InCdPSe (space group #160) was studied in r2SCAN, where its cell volume V (hexagonal axes, Z = 3) equals 326.0 Å³.
Within SevenNet-0 (machine-learned potential), RuPbO3 (space group #221) is found to have a cell volume V of 64.08 Å³ and a number of formula units Z of 1.
Within WC, ZrOTe (space group F-43m) is found to have a cell volume V (Z = 4) of 252.0 Å³ and a volume per atom of 21.00 Å³.
AgCd2GaS4 (space group I-42m) was studied in r2SCAN, where its cell volume V (Z = 2) equals 374.9 Å³.
Within rigid-ion Morse (force field), SnTiO4 (space group #119) is found to have a cell volume V of 147.8 Å³, a number of formula units Z of 2 and a volume per atom of 12.32 Å³.
Within SevenNet-l3i5 (machine-learned potential), PdHf2N (space group #63) is found to have a cell volume V (16 atoms) of 241.8 Å³.
AlRbBr3Cl3 (space group #1) was studied in PBEsol, where its cell volume V (Z = 1) equals 283.9 Å³.
Within PET-MAD-S 1.6 (machine-learned potential), In3NPAs (space group #156) is found to have a cell volume V of 137.3 Å³ and a number of formula units Z of 1.
Within r2SCAN, Pd2RhNb (space group #123) is found to have a cell volume V (4 atoms) of 60.00 Å³ and a volume per atom of 15.00 Å³.
Within r2SCAN, Pt3Li (space group #139) is found to have a cell volume V (Z = 2) of 115.0 Å³ and a volume per atom of 14.37 Å³.
Ti2CsOTe2 (space group #123) was studied in r2SCAN+rVV10, where its cell volume V equals 151.0 Å³ and its number of formula units Z equals 1.
Ag2CuSr3 (space group #62) was studied in r2SCAN, where its cell volume V (Z = 4) equals 742.6 Å³.
HfZnLi2S4 (space group #111) was studied in r2SCAN, where its cell volume V (Z = 1) equals 171.9 Å³.
titanium dioxide (TiO2) (space group #180) was studied in MACE-MPA-0 (machine-learned potential), where its cell volume V equals 182.1 Å³, its number of atoms in the cell equals 9 and its volume per atom equals 20.23 Å³.
Mo2KSe2 (space group #187) was studied in r2SCAN, where its cell volume V equals 408.9 Å³ and its number of atoms in the cell equals 15.
MnCd3Te4 (space group #25) was studied in PBEsol, where its cell volume V (8 atoms) equals 262.8 Å³.